Simulation summary

According to r2SCAN, monoclinic Bi3 F16 Li2 Tl1 [P2] has a unit cell volume (Z = 1) of 298.3 Å³.
According to r2SCAN-L, tetragonal Al1 Cd1 Pt6 [P4/mmm] has a volume of the conventional unit cell of 126.2 Å³ and a number of atoms in the cell of 8.
At the r2SCAN level, monoclinic Pt2 Si1 Sn1 Ti2 [Pm] shows a cell volume of 438.7 Å³, a number of formula units Z of 4 and a volume per atom of 18.28 Å³.
At the r2SCAN level, CsKSn2O3 [Cm] shows a unit cell volume of 334.6 Å³ and a number of atoms in the cell of 14.
At the r2SCAN+D3(BJ)-ATM level, monoclinic Br1 I3 O4 Sc4 [Cm] shows a unit-cell volume of 523.5 Å³ and a number of formula units Z of 2.
According to r2SCAN, TiTaNbAl9 [Cm] has a volume of the conventional unit cell of 375.8 Å³ and a number of atoms in the cell of 24.
According to PBEsol, tetragonal Ge1 O4 Ti1 [I-4] has a unit-cell volume (12 atoms) of 247.9 Å³.
According to PET-OMat-S (machine-learned potential), rhombohedral Mg1 Pt4 Ta2 Zn1 [R-3m] has a cell volume V (hexagonal axes) of 392.6 Å³ and a number of formula units Z of 3.